First-principles data

With MACE-MPA-0 (machine-learned potential), we obtain for Mn₂IrBa₃O₉ [R3m, no. 160] a volume of the conventional unit cell (hexagonal axes) of 646.9 Å³ and a number of atoms in the cell of 45. With vdW-DF2, we obtain for Al₆N₅As [R3, no. 146] a volume of the unit cell (hexagonal axes) of 457.5 Å³ and a number of formula units Z of 3. Calculations on Zn₂Hg₃Te₅ [Cm, no. 8] with r2SCAN yield a cell volume of 650.6 Å³ and a number of atoms in the cell of 20. With r²SCANh, we obtain for Zn₂₃CuO₂₄ [Cmmm, no. 65] a unit cell volume (Z = 2) of 924.5 Å³ and a volume per atom of 9.630 Å³. Calculations on SnIn₂Ni₃ [P6̄m2, no. 187] with r2SCAN yield a unit cell volume (Z = 1) of 102.0 Å³. Calculations on SbSe₂ [C2/m, no. 12] with r²SCAN+D3(BJ) yield a volume of the conventional unit cell (Z = 8) of 655.2 Å³. Calculations on MAX-phase SnHf₂N with r2SCAN yield a volume of the conventional unit cell of 133.0 Å³ and a number of atoms in the cell of 8. Calculations on Rh₂Cr [P6̄2m, no. 189] with r2SCAN yield a unit cell volume of 116.8 Å³, a number of formula units Z of 3 and a volume per atom of 12.98 Å³.